formula, symmetry, method, volume [Å³/atom]
GeSi3C3Sn, "R3m, #160", HSE06, 13.9